[DFT-r2SCAN] CaFe4B4 (space group P42/n): E above hull = 37 meV per atom, crystal binding energy relative to isolated atoms = 5.31 eV atom⁻¹, density of states at the Fermi level = 0.15 per eV per atom, band-structure Sommerfeld coefficient γ_band = 3.24 mJ/(mol K²), crystallographic density D_x = 5.35 g cm⁻³
[DFT-r2SCAN] PdLaSi3 (space group P2/m): E above hull = 64 meV per atom, crystal binding energy relative to isolated atoms = 5.07 eV atom⁻¹, density of states at the Fermi level = 0.26 per eV per atom, band-structure Sommerfeld coefficient γ_band = 3.10 mJ/(mol K²), crystallographic density D_x = 5.65 g cm⁻³
[DFT-r2SCAN] RbNa2O4 (space group P1): E above hull = 57 meV per atom, crystal binding energy relative to isolated atoms = 3.07 eV atom⁻¹, density of states at the Fermi level = 0.38 per eV per atom, band-structure Sommerfeld coefficient γ_band = 6.30 mJ/(mol K²), crystallographic density D_x = 3.08 g cm⁻³
[DFT-r2SCAN] Rh2MgSc (space group P4/mmm): E above hull = 0.0 meV per atom, crystal binding energy relative to isolated atoms = 4.99 eV atom⁻¹, density of states at the Fermi level = 0.35 per eV per atom, band-structure Sommerfeld coefficient γ_band = 3.28 mJ/(mol K²), crystallographic density D_x = 7.34 g cm⁻³